compound  space group  method  result
Ag2BInSe4  No. 82  DFT (r2SCAN)  unit cell volume 375.8 Å³; number of formula units Z 2
In2KO2Tl  No. 8  DFT-PBEsol  unit cell volume (Z = 2) 261.1 Å³